{"compound": "Cs2LiCoCl6", "space_group": "Pnnm", "method": "HSE06", "calculated least direct gap [eV]": 3.49}
{"compound": "ArCsZnCl3", "space_group": "Cc", "method": "HSE06", "calculated least direct gap [eV]": 5.98}
{"compound": "LaBiO2Te", "space_group": "Pnma", "method": "HSE06", "calculated least direct gap [eV]": 2.02}
{"compound": "Na9H4F5", "space_group": "Immm", "method": "HSE06+D3", "calculated least direct gap [eV]": 6.32, "density [g/cm³]": 2.34, "energy above competing phases [meV/atom]": 6}
{"compound": "NaInTeSe", "space_group": "Fmmm", "method": "r2SCAN+rVV10", "calculated least direct gap [eV]": 1.86}
{"compound": "ZrSnN2", "space_group": "R3m", "method": "HSE06", "calculated least direct gap [eV]": 2.50}
{"compound": "BaAgAuTe2", "space_group": "Pnma", "method": "HSE06", "calculated least direct gap [eV]": 1.11}
{"compound": "Pb2Pt3Se6", "space_group": "P3m1", "method": "HSE06", "calculated least direct gap [eV]": 0.88, "density [g/cm³]": 8.62, "energy above competing phases [meV/atom]": 65}
{"compound": "NaLi3(SO4)2", "space_group": "P-1", "method": "HSE06", "calculated least direct gap [eV]": 7.26, "density [g/cm³]": 2.29, "energy above competing phases [meV/atom]": 38}
{"compound": "Tc13ZnSi21P", "space_group": "P-1", "method": "HSE06", "calculated least direct gap [eV]": 1.53}
{"compound": "K3SbS2F4", "space_group": "P1", "method": "r2SCAN+rVV10", "calculated least direct gap [eV]": 1.86}
{"compound": "LiSbS2", "space_group": "C2/c", "method": "HSE06", "calculated least direct gap [eV]": 1.02, "density [g/cm³]": 3.73, "energy above competing phases [meV/atom]": 20}
{"compound": "B4 MgS", "method": "HSE06", "calculated least direct gap [eV]": 4.53, "density [g/cm³]": 2.06, "energy above competing phases [meV/atom]": 13, "experimental value": "MgS (cubic, Fm-3m): density = 2.68 g/cm³ (theoretical density)"}
{"compound": "pyrochlore Lu2V2O7", "method": "PBE0", "calculated least direct gap [eV]": 3.19, "density [g/cm³]": 7.74}
{"compound": "CsAlTe2", "space_group": "I4/mcm", "method": "HSE06", "calculated least direct gap [eV]": 3.00, "density [g/cm³]": 4.52}
{"compound": "Ca3Ta2S8", "space_group": "P21/c", "method": "r2SCAN", "calculated least direct gap [eV]": 2.81}
{"compound": "SrZrV2O8", "space_group": "I-4", "method": "r2SCAN", "calculated least direct gap [eV]": 2.68}
{"compound": "Cd(NO3)Br", "space_group": "Pc", "method": "HSE06+D3", "calculated least direct gap [eV]": 4.52, "density [g/cm³]": 4.12}
{"compound": "Cu8B24S13", "space_group": "P1", "method": "r2SCANh", "calculated least direct gap [eV]": 1.93}
{"compound": "Be2PtS3", "space_group": "P4_2/mmc", "method": "HSEsol", "calculated least direct gap [eV]": 2.62, "density [g/cm³]": 5.54, "energy above competing phases [meV/atom]": 24}
{"compound": "CsTaF6", "space_group": "Fm-3m", "method": "HSE06", "calculated least direct gap [eV]": 8.86, "density [g/cm³]": 2.94}
{"compound": "Rb2Sn2O3", "space_group": "C2/c", "method": "HSE06", "calculated least direct gap [eV]": 1.74}
{"compound": "K3ScV2O8", "space_group": "P-3m1", "method": "HSE06", "calculated least direct gap [eV]": 4.80}
{"compound": "Li2SiAs2", "space_group": "I-42d", "method": "HSE06", "calculated least direct gap [eV]": 1.91}
{"compound": "CsKCd2F6", "space_group": "Pmc21", "method": "HSE06", "calculated least direct gap [eV]": 5.38}
{"compound": "ThOCl", "space_group": "R-3m", "method": "r2SCAN+rVV10", "calculated least direct gap [eV]": 1.12}
{"compound": "Rb2LiAlH6", "space_group": "P-3m1", "method": "HSE06", "calculated least direct gap [eV]": 3.71}
{"compound": "CsK2As", "space_group": "Fm-3m", "method": "HSE06", "calculated least direct gap [eV]": 1.46, "density [g/cm³]": 3.29, "energy above competing phases [meV/atom]": 14}
{"compound": "CaMg2Bi2", "space_group": "P-3m1", "method": "HSE06", "calculated least direct gap [eV]": 1.06}
{"compound": "TlInBr2", "space_group": "R-3m", "method": "HSE06", "calculated least direct gap [eV]": 2.09}
{"compound": "RbNp2O6", "space_group": "P21/m", "method": "r2SCAN", "calculated least direct gap [eV]": 1.26}
{"compound": "Sr2H3Cl", "space_group": "P-3m1", "method": "r2SCANh", "calculated least direct gap [eV]": 3.16, "density [g/cm³]": 3.49, "energy above competing phases [meV/atom]": 18}